Simulation summary

| Compound | Symmetry | Functional | Result |
|---|---|---|---|
| Mn3V2Si3O12 | Ia-3d | r²SCAN+U | unit-cell volume (160 atoms) 1662 Å³ |
| TiAl3-type TaNi3 | - | BEEF-vdW | cell volume 100.1 Å³; number of atoms in the cell 8 |
| Mg4Sb2O9 | P-3c1 | PET-MAD-S 1.6 (machine-learned potential) | unit cell volume 324.0 Å³; number of atoms in the cell 30; volume per atom 10.80 Å³ |
| zinc-blende GaBi | F-43m | PET-OMAD-S (machine-learned potential) | unit cell volume 253.1 Å³; number of atoms in the cell 8 |
| Zr2Ni2Sn | P4/mbm | r²SCAN | unit cell volume (10 atoms) 170.8 Å³ |
| NiAl | R-3m | PET-OMat-S (machine-learned potential) | cell volume V (hexagonal axes) 75.33 Å³; number of atoms in the cell 6 |
| Sc4CoRh2Ga | R-3m | r²SCAN | unit-cell volume (hexagonal axes, Z = 3) 407.0 Å³ |
| ZrRhGa | P-62m | PBEsol | unit cell volume 148.6 Å³; number of atoms in the cell 9; volume per atom 16.52 Å³ |